DFT results

tetragonal NiRh₃Zr₈ in P422; DFT-PBEsol; volume of the conventional unit cell (Z = 1) 225.7 Å³; volume per atom 18.81 Å³
orthorhombic Sr₂Rh₃Ga₅ in Ibam; DFT (r2SCAN); cell volume (Z = 4) 766.4 Å³
trigonal ScAl₂Ga₃As₆ in P31m; DFT-PBEsol; volume of the conventional unit cell (12 atoms) 283.7 Å³
rock-salt CsF in Fm-3m; PET-MAD-S 1.6 (machine-learned potential); volume of the unit cell 217.9 Å³; number of atoms in the cell 8